Computed values

At the r²SCAN level, PdF2 in Pa-3 shows a 1D u_rms(Pd) at 0 K of 0.036 Å and a 1D u_rms(F) at 0 K of 0.062 Å. At the r²SCAN level, IrGe in Pnma shows a 1D u_rms(Ir) at 0 K of 0.031 Å and a 1D u_rms(Ge) at 0 K of 0.038 Å. At the r²SCAN level, ordered Ga0.75Al0.25N in Pm shows a 1D u_rms(Ga) at 0 K of 0.035 Å, a 1D u_rms(Al) at 0 K of 0.042 Å and a 1D u_rms(N) at 0 K of 0.048 Å. At the r2SCAN+U level, MnNaO4V in Pnma shows a 1D u_rms(Na) at 0 K of 0.069 Å, a 1D u_rms(Mn) at 0 K of 0.050 Å, a 1D u_rms(V) at 0 K of 0.039 Å and a 1D u_rms(O) at 0 K of 0.063 Å. According to r²SCAN, CoSbS in Pbca has a 1D u_rms(Co) at 0 K of 0.037 Å, a 1D u_rms(Sb) at 0 K of 0.032 Å and a 1D u_rms(S) at 0 K of 0.044 Å. According to r²SCAN, ullmannite-type BiIrTe has a 1D u_rms(Bi) at 0 K of 0.028 Å, a 1D u_rms(Ir) at 0 K of 0.028 Å and a 1D u_rms(Te) at 0 K of 0.031 Å. According to r²SCAN, Er2Rh3Si in R-3m has a 1D u_rms(Er) at 0 K of 0.035 Å, a 1D u_rms(Rh) at 0 K of 0.036 Å and a 1D u_rms(Si) at 0 K of 0.050 Å. At the r2SCAN+rVV10 level, P6S18Zn4 in C2/m shows a 1D u_rms(Zn) at 0 K of 0.051 Å, a 1D u_rms(P) at 0 K of 0.050 Å and a 1D u_rms(S) at 0 K of 0.059 Å. According to r²SCAN, Fe2Sc2Zr3 in C2/m has a 1D u_rms(Sc) at 0 K of 0.049 Å, a 1D u_rms(Zr) at 0 K of 0.039 Å and a 1D u_rms(Fe) at 0 K of 0.047 Å. According to r2SCAN+rVV10, CdNa2STe in P3m1 has a 1D u_rms(Na) at 0 K of 0.075 Å, a 1D u_rms(Cd) at 0 K of 0.046 Å, a 1D u_rms(Te) at 0 K of 0.042 Å and a 1D u_rms(S) at 0 K of 0.058 Å. According to r2SCAN+U, CoO6Sr3Zn in C2/c has a 1D u_rms(Sr) at 0 K of 0.038 Å, a 1D u_rms(Zn) at 0 K of 0.044 Å, a 1D u_rms(Co) at 0 K of 0.034 Å and a 1D u_rms(O) at 0 K of 0.057 Å. At the r²SCAN level, Co2P2U in P4/nmm shows a 1D u_rms(U) at 0 K of 0.027 Å, a 1D u_rms(Co) at 0 K of 0.038 Å and a 1D u_rms(P) at 0 K of 0.044 Å. At the r2SCAN+U level, La2CoPtO6 in P21/c shows a 1D u_rms(La) at 0 K of 0.034 Å, a 1D u_rms(Co) at 0 K of 0.039 Å, a 1D u_rms(Pt) at 0 K of 0.026 Å and a 1D u_rms(O) at 0 K of 0.057 Å. At the r2SCAN+rVV10 level, As4CdGa2Sn in I-42m shows a 1D u_rms(Cd) at 0 K of 0.044 Å, a 1D u_rms(Ga) at 0 K of 0.045 Å, a 1D u_rms(Sn) at 0 K of 0.038 Å and a 1D u_rms(As) at 0 K of 0.042 Å. At the r2SCAN+U level, CsFeMo2O8 in P-3 shows a 1D u_rms(Cs) at 0 K of 0.049 Å, a 1D u_rms(Fe) at 0 K of 0.043 Å, a 1D u_rms(Mo) at 0 K of 0.038 Å and a 1D u_rms(O) at 0 K of 0.069 Å. At the r²SCAN level, BaPtSn3 in I4mm shows a 1D u_rms(Ba) at 0 K of 0.041 Å, a 1D u_rms(Pt) at 0 K of 0.034 Å and a 1D u_rms(Sn) at 0 K of 0.039 Å.